DFT results

According to r2SCAN+U, RbCoCrCl6 [No. 8] has a density of 3.08 g/cm³ and an energy above competing phases of 147 meV/atom. At the DFT-r2SCAN level, ScAlGaN3 [No. 156] shows a hole mass (harmonic mean over directions) of 0.706 m_e. According to DFT-r2SCAN, EuIrGaSn [No. 38] has a formation energy of -0.66 eV/atom. At the r2SCAN+rVV10 level, Sr2SbI [No. 166] shows a formation energy of -1.57 eV/atom.